hexagonal ScMoC2 (P63/mmc, #194) by PBEsol => unit-cell volume (Z = 2) 86.92 Å³
tetragonal InZrF5 (P4mm, #99) by PBE => unit-cell volume (Z = 1) 155.3 Å³, volume per atom 22.18 Å³
rhombohedral MgSiO3 (R3c, #161) by rigid-ion Morse (force field) => unit-cell volume (hexagonal axes) 266.9 Å³, number of atoms in the cell 30, volume per atom 8.896 Å³
monoclinic AgAuSnTiTe4 (C2, #5) by PBEsol => unit-cell volume 514.3 Å³, number of formula units Z 2